Within r²SCAN, GeLiMnPd (F$\bar{4}$3m) is found to have a cell volume (Z = 4) of 227.7 Å³.

LuMo$_2$Si$_2$ (I4/mmm) was studied in PET-OMat-S (machine-learned potential), where its unit-cell volume equals 171.9 Å³ and its number of atoms in the cell equals 10.